SrCa2WN4 (Pbca) by HSE => theoretical band gap 3.71 eV
tetragonal Y2Ti2O5Se2 (I4/mmm) by r²SCAN => energy above hull 0.0 meV/atom, cohesive energy 6.46 eV/atom, density 4.88 g/cm³
CdSiAs1.5P0.5 (I-42d), random alloy by HSE => theoretical band gap 1.74 eV
triclinic C10H17Cl5ORuS2 (P-1) by r2SCAN+rVV10 => electron density of states mass 7.3 m_e, effective density of conduction states at 300 K 5e+20 per cm³, distance to the next conduction band 0.13 eV, hole mass 19 m_e, hole density of states mass 11 m_e, effective density of valence states at 300 K 8.6e+20 per cm³
tetragonal V5Al3 (I4/mmm) by r²SCAN => plasma frequency 3.29 eV, rms Fermi velocity 2.72 ×10⁵ m/s, lowest plasma frequency 3.21 eV, highest plasma frequency 3.34 eV
Cr2AlC MAX phase (P63/mmc) by r2SCAN+D4 => elastic constant C33 357 GPa, elastic constant C44 134 GPa, elastic constant C66 144 GPa
triclinic C5H6N6S4 (P-1) by r2SCAN+rVV10 shifted to the HSE06 gap => refractive index at 589 nm (at 19° from b) 1.75, refractive index at 589 nm (at 36° from a) 2.05, refractive index at 589 nm (at 24° from c) 2.28
h-BN (P63/mmc), applied [11-20]–[0001] shear of +2.4% by r2SCAN+rVV10 => energy relative to the unstrained cell 0.095 meV/atom, shear stress 0.145 GPa
rocksalt CdO, under uniaxial strain of -2.4% in the [001] direction by DFT-LDA => lowest optical phonon at the zone centre (negative if imaginary) 262.6 cm⁻¹
orthorhombic FrCoO2 (Cmcm) by r2SCAN+U shifted to the HSE06 gap => onset of direct absorption at 1 per μm 3.82 eV, theoretical onset above band gap 0.05 eV, onset of direct absorption at 10 per μm 3.87 eV, direct absorption at 589 nm 0.00 per μm, efficiency of an ideal solar cell 0.5 μm thick by direct absorption 0.2 %
Fd-3m TiW(100) [bcc (100)] on Fd-3m Ge(100) by r2SCAN+rVV10 (remark: this method failed a lab check: work of separation) => work of separation 3.40 J/m²
triclinic C12H16FeN6O2S2 (P-1) by r2SCAN+rVV10 => energy above hull 209 meV/atom, cohesive energy 4.67 eV/atom, density 1.70 g/cm³
hexagonal AlB2 (P6/mmm), dilute substitutional Mg impurity at the Al site by r²SCAN (remark: with a chemical potential of 0.0 eV for the replaced atom) => heat of solution from its element -0.93 eV
YNb3S6 (P63/mcm), at 600 K by r²SCAN => frequency below which heat is carried in 100 nm grains (50%) 89 cm-1, frequency below which heat is carried in 100 nm grains (90%) 178 cm-1
tetragonal UFe2P2 (I4/mmm) by r²SCAN => states at the Fermi level 0.72 per eV per atom
monoclinic Bi6FeP2O14F2 (C2/c) by r2SCAN+U shifted to the HSE06 gap => refractive index at long wavelengths 2.08, electronic permittivity 4.32, refractive index at 589 nm 2.15, birefringence at long wavelengths 0.076, birefringence at 589 nm 0.086, onset of direct absorption at 1 per μm 3.91 eV
monoclinic Rb3Ho2TmO6 (C2/m) by r²SCAN => mean Bader charge (Rb) 0.81 e, mean Bader charge (Ho) 2.12 e, mean Bader charge (Tm) 2.14 e, mean Bader charge (O) -1.47 e
tetragonal Cr4Ru (I4/m) by r²SCAN => largest spin moment within a sphere 2.39 μB, best other order less best altermagnet -290 meV per magnetic atom
orthorhombic CsBa(BH4)3 (P21212) by r²SCAN => field gradient Vzz (Cs) 3.17 ×10²¹ V/m², field gradient's asymmetry (Cs) 0.96, quadrupole coupling size (Cs) 0.263 MHz, highest NQR line (Cs) 0.051 MHz, field gradient Vzz (Ba) 1.74 ×10²¹ V/m², field gradient's asymmetry (Ba) 0.77
tetragonal Nd2Cu2O2SeS (P4mm) by r2SCAN shifted to the HSE06 gap => refractive index at long wavelengths 2.54, electronic permittivity 6.43, refractive index at 589 nm 2.69, birefringence at long wavelengths 0.115, birefringence at 589 nm 0.160, onset of direct absorption at 1 per μm 2.73 eV
monoclinic BiICl2 (C2/m) by r2SCAN+rVV10 => hole mass (at 9° from [101]) 1.2 m_e, hole mass (along b) 1.8 m_e, hole mass (at 6° from [10−1]) 1.8 m_e
tetragonal ordered Ta0.5Nb0.5O2 (I41/a) by HSE06, of the electrons alone, at long wavelengths => refractive index 2.655, birefringence 0.214
weberite-type La3TaO7, under uniaxial strain of -1% in the [010] direction by r2SCAN0+SOC => theoretical smallest direct gap 6.084 eV [lab value: unstrained La3TaO7 (orthorhombic weberite, Cmcm): band gap 4.6 eV]
tetragonal YSc2AlO (P4/mmm) by r²SCAN => nearest neighbours (Sc–O) 2.20 Å, nearest neighbours (Y–O) 2.34 Å, nearest neighbours (Y–Al) 3.12 Å
tetragonal EuCoSiN (P4/nmm) by r²SCAN => field gradient Vzz (Co) 0.56 ×10²¹ V/m², field gradient's asymmetry (Co) 0.00, quadrupole coupling size (Co) 5.69 MHz, highest NQR line (Co) 1.22 MHz, field gradient Vzz (Si) -2.49 ×10²¹ V/m², field gradient's asymmetry (Si) 0.00
tetragonal Sr2Pd2Ag (P4/mbm) by SevenNet-l3i5 (machine-learned potential) => energy of formation -0.49 eV per atom
TiNiSn(110)/GaAs(110) stack by r2SCAN+rVV10 => work of separation 2.65 J/m², shortest distance across 2.32 Å, interface dipole 0.290 eV
columbite CaNb2O6(010), terminated by 2 O, with 2 O and 2 O beneath, from the bulk band edges by HSE => surface ionization energy 8.66 eV
orthorhombic Ca2ScAlS5 (Cmc21) by r²SCAN => quadrupole coupling size (Al) 5.82 MHz, highest NQR line (Al) 1.59 MHz
BaMgAgAl2 (Imm2) by r²SCAN => interband ε2 (3 eV) 12, interband ε2 (5 eV) 3.5
Tl2ThAs2O6 (C2/m) by r2SCAN+rVV10 => electron mass (along b) 0.57 m_e, electron mass (at 2° from c) 1.2 m_e, electron mass (at 2° from the normal to the bc plane) 1.7 m_e
orthorhombic ordered Cs0.5Rb0.5AuF4 (Imm2) by SevenNet-0 (machine-learned potential) => volume 19.7 Å³ per atom